DFT results

tetragonal MgLa2Ni4Ge3 (magnesium lanthanum nickel germanide) [No. 115], neutral antisite nickel on the lanthanum sublattice, 30-atom supercell by HSEsol → electronic density of states near the Fermi level (within about 0.4 eV) 0.468 states/eV per atom